Compound & Space group & Method & Remark & Result \\
\hline
baddeleyite-type NbNO & P2$_1$/c & DFT (PBE) & - & conventional cell volume (Z = 4) 129.5 Å³ \\
AlB$_2$N$_3$ & Cm & rev-vdW-DF2 & - & cell volume V 222.5 Å³; number of atoms in the cell 24 \\
WMo$_3$N$_4$ & Cmce & AM05 & doubtful: the cells may differ in a second way, such as a distortion that only some of them made, so their differences needn't come from the stated change & unit-cell volume 314.7 Å³; number of formula units Z 4; volume per atom 9.835 Å³ \\
SnBi$_4$O$_7$ & P$\bar{3}$m1 & r2SCAN+rVV10 & - & conventional cell volume (12 atoms) 197.9 Å³; volume per atom 16.49 Å³ \\
Mo$_2$CoNiSi$_2$ & R3m & r2SCAN+rVV10 & - & unit-cell volume (hexagonal axes, 18 atoms) 252.1 Å³ \\
Mn3FeSi4 & R3 & r2SCAN meta-GGA & - & volume of the conventional unit cell (hexagonal axes) 278.4 Å³; number of atoms in the cell 24 \\
CaLaPtGa & Amm2 & r2SCAN meta-GGA & - & unit cell volume 204.7 Å³; number of formula units Z 2 \\
B3AlN2P2 & P3m1 & r2SCAN meta-GGA & - & cell volume V 81.24 Å³; number of atoms in the cell 8 \\
RbLiMoO4 & Cc & HSE06 hybrid DFT & - & cell volume (Z = 4) 530.0 Å³ \\
Ba$_2$Zn$_2$SiPb & P$\bar{6}$m2 & PET-OMat-S (machine-learned potential) & - & conventional cell volume 184.5 Å³; number of formula units Z 1 \\
Co$_4$Al$_5$Si & P3m1 & r2SCAN meta-GGA & - & conventional cell volume 130.2 Å³; number of formula units Z 1; volume per atom 13.02 Å³ \\
CsNbMoN$_4$ & P6$_3$ & r2SCAN meta-GGA & - & cell volume V 297.8 Å³; number of atoms in the cell 14 \\